Task: estimate the r2SCAN+rVV10 result for TlCm<sub>5</sub>Se<sub>8</sub> (No. 82).
Answer: net magnetic moment 7 μB per formula unit and μ_0M_s 0.23 T